{"formula": "Al₂CrCuS₈Ti₂", "sg": "Cm", "case": "at 600 K", "xc": "r²SCAN", "cubic anharmonicity of the forces at classical thermal amplitudes as a percentage of the harmonic term": 26, "Γ_4ph as a percentage of Γ_total for heat-carrying phonons": 9, "wave-like tunneling share of κL in percent": 8}
{"formula": "CrNb₂O₆", "sg": "C2/c", "case": "at 300 K", "xc": "r2SCAN+U", "cubic anharmonicity of the forces at classical thermal amplitudes as a percentage of the harmonic term": 15, "Γ_4ph as a percentage of Γ_total for heat-carrying phonons": 7, "wave-like tunneling share of κL in percent": 9}
{"formula": "GaGeO3", "sg": "P-31m", "case": "at 600 K", "xc": "r²SCAN", "cubic anharmonicity of the forces at classical thermal amplitudes as a percentage of the harmonic term": 20, "Γ_4ph as a percentage of Γ_total for heat-carrying phonons": 6, "wave-like tunneling share of κL in percent": 4}
{"formula": "tellurium trioxide", "sg": "Pnma", "case": "at 600 K", "xc": "r²SCAN", "cubic anharmonicity of the forces at classical thermal amplitudes as a percentage of the harmonic term": 19, "Γ_4ph as a percentage of Γ_total for heat-carrying phonons": 5, "wave-like tunneling share of κL in percent": 3}
{"formula": "zircon-type holmium arsenate", "case": "at 600 K", "xc": "r²SCAN", "cubic anharmonicity of the forces at classical thermal amplitudes as a percentage of the harmonic term": 20, "Γ_4ph as a percentage of Γ_total for heat-carrying phonons": 9, "wave-like tunneling share of κL in percent": 8}
{"formula": "AgAlSnTe4", "sg": "I-4", "case": "at 300 K", "xc": "r2SCAN+rVV10", "cubic anharmonicity of the forces at classical thermal amplitudes as a percentage of the harmonic term": 20, "Γ_4ph as a percentage of Γ_total for heat-carrying phonons": 18, "wave-like tunneling share of κL in percent": 2}
{"formula": "lithium vanadium pyrophosphate", "sg": "P2₁", "case": "at 600 K", "xc": "r2SCAN+U", "cubic anharmonicity of the forces at classical thermal amplitudes as a percentage of the harmonic term": 19, "Γ_4ph as a percentage of Γ_total for heat-carrying phonons": 23, "wave-like tunneling share of κL in percent": 23}
{"formula": "SnV3O8", "sg": "P1", "case": "at 600 K", "xc": "r2SCAN+U", "cubic anharmonicity of the forces at classical thermal amplitudes as a percentage of the harmonic term": 21, "Γ_4ph as a percentage of Γ_total for heat-carrying phonons": 4, "wave-like tunneling share of κL in percent": 14}
{"formula": "LaY3Se6", "sg": "P21/m", "case": "at 300 K", "xc": "r2SCAN+rVV10", "cubic anharmonicity of the forces at classical thermal amplitudes as a percentage of the harmonic term": 18, "Γ_4ph as a percentage of Γ_total for heat-carrying phonons": 5, "wave-like tunneling share of κL in percent": 9}
{"formula": "sodium trititanate", "sg": "P2₁/m", "case": "at 300 K", "xc": "r²SCAN", "cubic anharmonicity of the forces at classical thermal amplitudes as a percentage of the harmonic term": 15, "Γ_4ph as a percentage of Γ_total for heat-carrying phonons": 21, "wave-like tunneling share of κL in percent": 39}
{"formula": "Sr2BN2F", "sg": "Pnma", "case": "at 300 K", "xc": "r²SCAN", "cubic anharmonicity of the forces at classical thermal amplitudes as a percentage of the harmonic term": 18, "Γ_4ph as a percentage of Γ_total for heat-carrying phonons": 20, "wave-like tunneling share of κL in percent": 10}
{"formula": "MgNb₂S₄", "sg": "Pnnm", "case": "at 600 K", "xc": "r²SCAN", "cubic anharmonicity of the forces at classical thermal amplitudes as a percentage of the harmonic term": 19, "Γ_4ph as a percentage of Γ_total for heat-carrying phonons": 6, "wave-like tunneling share of κL in percent": 3}